Calculated properties

According to DFT (r2SCAN), Er2Os3Ir (P63/mmc) has a conventional cell volume (12 atoms) of 210.7 Å³.

At the SCAN level, KMgSbCl6 (P312) shows a conventional cell volume of 262.1 Å³, a number of atoms in the cell of 9 and a volume per atom of 29.13 Å³.

At the DFT (r2SCAN) level, Ag3VO4 (C2/c) shows a conventional cell volume of 462.1 Å³, a number of atoms in the cell of 32 and a volume per atom of 14.44 Å³.

According to PET-OMAD-S (machine-learned potential), triclinic Tl2In2BrCl5 (P1, no. 1) has a conventional cell volume (10 atoms) of 316.0 Å³.

At the DFT (r2SCAN) level, orthorhombic ZrNiAg2 intermetallic (Cmcm, no. 63) shows a conventional cell volume of 270.7 Å³ and a number of formula units Z of 4.

According to DFT (r2SCAN), tetragonal FeCo5Al4 intermetallic (P4/mmm, no. 123) has a conventional cell volume of 113.8 Å³, a number of atoms in the cell of 10 and a volume per atom of 11.38 Å³.

At the DFT (r2SCAN) level, rhombohedral Ba2SnAl intermetallic (R3m, no. 160) shows a conventional cell volume (hexagonal axes) of 525.3 Å³, a number of formula units Z of 3 and a volume per atom of 43.78 Å³.

At the MACE-MPA-0 (machine-learned potential) level, trigonal Sn3Ge8C (P3m1, no. 156) shows a conventional cell volume (Z = 1) of 293.3 Å³.

According to DFT (r2SCAN), La2Ag2GeSi (P-6m2) has a conventional cell volume of 143.6 Å³ and a number of formula units Z of 1.

At the DFT (r2SCAN) level, tetragonal Li3Nd2BiTe2O12 (I4_1/acd, no. 142) shows a conventional cell volume (160 atoms) of 1994 Å³.

At the PET-OMat-S (machine-learned potential) level, tetragonal Cd5S4Te (I-4m2, no. 119) shows a conventional cell volume of 560.1 Å³ and a number of atoms in the cell of 20.

According to DFT (r2SCAN), tetragonal cadmium zinc telluride (CdZnTe2) (I-42d, no. 122) has a conventional cell volume of 503.1 Å³, a number of formula units Z of 4 and a volume per atom of 31.44 Å³.

According to HISS+SOC, Au2HgSiS2Se2 (Fmm2) has a conventional cell volume of 742.0 Å³ and a number of formula units Z of 4.

According to PET-MAD-S 1.6 (machine-learned potential), orthorhombic Pd9AlIn2 intermetallic (Immm, no. 71) has a conventional cell volume (24 atoms) of 372.8 Å³.

According to MACE-MPA-0 (machine-learned potential), orthorhombic lanthanum cerium iridium selenide (LaCe5IrSe2) (Amm2, no. 38) has a conventional cell volume (18 atoms) of 459.7 Å³ and a volume per atom of 25.54 Å³.

At the r2SCANh level, zinc blende mercury(II) telluride shows a conventional cell volume of 281.1 Å³ and a number of formula units Z of 4.

According to SOGGA, orthorhombic ZrTiSiGeTe2 (Pmm2, no. 25) has a conventional cell volume of 115.4 Å³, a number of atoms in the cell of 6 and a volume per atom of 19.23 Å³.

According to RPBE, trigonal gallium aluminum phosphide (GaAlP2) (P3m1, no. 156) has a conventional cell volume of 86.31 Å³ and a number of atoms in the cell of 4.

At the DFT (r2SCAN) level, ScMo3N6 (P63/mcm) shows a conventional cell volume (40 atoms) of 406.4 Å³.

According to DFT (r2SCAN), Li2NiCrO4 (Imma) has a conventional cell volume (32 atoms) of 272.0 Å³.

According to DFT (r2SCAN), Pt5Ni (P-62m) (remark: doubtful) has a conventional cell volume (Z = 1) of 88.89 Å³.

At the r2SCAN+U+rVV10 level, tetragonal silver manganese chloride (Ag2MnCl4) (P-42m, no. 111) shows a conventional cell volume (7 atoms) of 179.1 Å³.

According to DFT (PBEsol), tetragonal lithium indium gallium selenide (Li2InGaSe4) (I-4, no. 82) has a conventional cell volume of 390.3 Å³ and a number of formula units Z of 2.

At the DFT (PBEsol) level, monoclinic lithium calcium cadmium telluride (Li2CaCd2Te4) (C2/m, no. 12) shows a conventional cell volume of 525.8 Å³ and a number of atoms in the cell of 18.

At the DFT (PBEsol) level, rhombohedral barium hexafluoroplumbate(IV) (R-3, no. 148) shows a conventional cell volume (hexagonal axes) of 360.7 Å³ and a number of atoms in the cell of 24.

At the HSE06+D3 level, monoclinic calcium tin sulfide (CaSnS2) (P2_1/m, no. 11) shows a conventional cell volume of 182.1 Å³ and a number of atoms in the cell of 8.

According to DFT (r2SCAN), rhombohedral nickel platinum selenide (Ni2PtSe4) (R-3m, no. 166) has a conventional cell volume (hexagonal axes, 21 atoms) of 398.4 Å³ and a volume per atom of 18.97 Å³.

At the r2SCAN+U level, monoclinic Fe12V5O26(PO4) (C2, no. 5) shows a conventional cell volume of 1161 Å³ and a number of atoms in the cell of 96.

According to DFT (PBEsol), tetragonal LaYMgAl intermetallic (P4mm, no. 99) has a conventional cell volume of 105.3 Å³ and a number of formula units Z of 1.

According to DFT (PBEsol), trigonal PdNi4Cu4In3 intermetallic (P3m1, no. 156) has a conventional cell volume (12 atoms) of 160.5 Å³.

At the DFT (r2SCAN) level, tetragonal gold tin bismuth antimonide (Au4Sn2BiSb) (I-4m2, no. 119) shows a conventional cell volume (16 atoms) of 379.9 Å³ and a volume per atom of 23.74 Å³.

At the hybrid DFT (HSE06) level, HfNbGe2 (Imm2) shows a conventional cell volume (8 atoms) of 153.9 Å³.